First-principles data

[GGA-PBEsol] As2BeMgP2Sn2 (space group P1), biaxially strained by +3% in the (001) plane, cell otherwise fixed: lowest zone-centre optic mode frequency (negative when imaginary) = 78.97 1/cm
[r²SCAN] LaO6PbSb (space group P312), biaxially strained by +2% in the (11-20) plane, cell otherwise fixed: lowest zone-centre optic mode frequency (negative when imaginary) = 97.47 1/cm, relative permittivity εr (electronic contribution, averaged over directions) = 4.134, orientationally averaged refractive index in the long-wavelength limit = 2.033
[PET-OMAD-S (machine-learned potential)] AgBaBiSr (space group F-43m), (111) in-plane biaxial strain of +1.5%: lowest zone-centre optic mode frequency (negative when imaginary) = 45.00 1/cm
[PET-MAD-S 1.6 (machine-learned potential)] As3BiCd2Ge2 (space group C2): lowest zone-centre optic mode frequency (negative when imaginary) = 38.47 1/cm
[HSE] In3NaP2Te2 (space group P-4m2), (001) in-plane biaxial strain of -1%: lowest zone-centre optic mode frequency (negative when imaginary) = 26.78 1/cm
[HISS] Hf2N3Ru (space group Immm): lowest zone-centre optic mode frequency (negative when imaginary) = 95.55 1/cm
[GGA-PBEsol] CGe2PbSi2 (space group P3m1), (11-20) in-plane biaxial strain of +2%: lowest zone-centre optic mode frequency (negative when imaginary) = 57.20 1/cm
[r²SCAN] AsCoS (space group Pmn21): lowest zone-centre optic mode frequency (negative when imaginary) = 161.6 1/cm
[LDA] PdSe2 (space group P21/c), -1% biaxial strain in the (001) plane: lowest zone-centre optic mode frequency (negative when imaginary) = 49.09 1/cm
[BEEF-vdW] CuAu-ordered CuInS2 (space group P-4m2), (100) in-plane biaxial strain of +2%: lowest zone-centre optic mode frequency (negative when imaginary) = 61.67 1/cm
[HISS] chalcopyrite CdGeP2 (space group I-42d), -1% biaxial strain in the (110) plane: lowest zone-centre optic mode frequency (negative when imaginary) = 71.67 1/cm
[MACE-MPA-0 (machine-learned potential)] O9Sc2Sr3Ti (space group P-3m1): lowest zone-centre optic mode frequency (negative when imaginary) = -102.7 1/cm
[GGA-PBEsol] LuS4Ta (space group C2/c): lowest zone-centre optic mode frequency (negative when imaginary) = 69.66 1/cm
[GGA-PBEsol] Al5AsN2P2 (space group I-4m2), external pressure of 3 GPa: lowest zone-centre optic mode frequency (negative when imaginary) = 68.22 1/cm, relative permittivity εr (electronic contribution, averaged over directions) = 8.274, orientationally averaged refractive index in the long-wavelength limit = 2.877
[r²SCAN+rVV10] 2H-I2Pb: lowest zone-centre optic mode frequency (negative when imaginary) = 59.34 1/cm, mean phonon thermal conductivity κph at a temperature of 300 K = 0.856 W/(m K), κL (⊥ c, 300 K) = 1.067 W/(m K), lattice contribution to the c-axis thermal conductivity at 300 K = 0.436 W/(m K), isotopically pure lattice thermal conductivity κ_pure at 300 K, averaged over x, y and z = 0.857 W/(m K)
[GGA-PBEsol] Ga2SeTe2 (space group Imm2), (001) in-plane biaxial strain of +3%: lowest zone-centre optic mode frequency (negative when imaginary) = 43.86 1/cm